Simulation summary

According to DFT (r2SCAN), CaNi2Sn (R-3m) has an interband ε_2 at 0.5 eV of 2.5, an interband ε_2 at 0.75 eV of 2.2, an interband ε_2 at 1 eV of 5.3, an interband ε_2 at 1.25 eV of 13, an interband ε_2 at 1.5 eV of 12 and an interband ε_2 at 2 eV of 8.4.

At the DFT (r2SCAN) level, RhPtP (F-43m) shows an interband ε_2 at 0.5 eV of 12, an interband ε_2 at 0.75 eV of 21, an interband ε_2 at 1 eV of 28, an interband ε_2 at 1.25 eV of 26, an interband ε_2 at 1.5 eV of 24 and an interband ε_2 at 2 eV of 19.